SrCoIrGe2 (I-4m2); r²SCAN; elastic shear modulus: 60.7 GPa; Young's modulus E: 147 GPa; Poisson's ratio: 0.21; crystal density: 8.75 g/cc; incompressibility K: 80.9 GPa; universal anisotropy index (5G_V/GR + KV/KR − 6): 0.61
Cs3MgCl5 (I4/mcm); r²SCAN+rVV10; volume per atom: 33.8 Å³ per atom
Cu4ZrSe4 (I-42m); r²SCAN; refractive index for light polarized perpendicular to the c axis: 2.933; nc: 2.947
Ag7AlF12 (P-1); r²SCAN; E above hull: 18 meV/atom; cohesion energy: 3.46 eV per atom; crystal density: 6.17 g/cc